formula & space group & method & result \\
\hline
In11HfSn4O24 & C2 & r2SCAN+rVV10 & formation energy -1.90 eV per atom \\
ScRuGa$_5$ & P4/mmm, #123 & r2SCAN & mean atoms-in-molecules (AIM) charge on Sc 1.45 e; mean atoms-in-molecules (AIM) charge on Ru -0.98 e; mean atoms-in-molecules (AIM) charge on Ga -0.09 e \\
MgNbMn$_4$ & F$\bar{4}$3m, #216 & r2SCAN & G 73.5 GPa; Young's modulus 158 GPa; lateral contraction ratio ν 0.08; density 6.42 g/cm^3; inverse volume compressibility 62.3 GPa; universal elastic anisotropy index 0.06 \\
K$_2$UPuTe$_4$ & P2/m, #10 & r2SCAN+rVV10 & modulus of the U atomic spin moment with SO coupling 2.57 μB; modulus of the Pu atomic spin moment with SO coupling 4.90 μB; total spin magnetization with SOC 7.76 μB per formula unit \\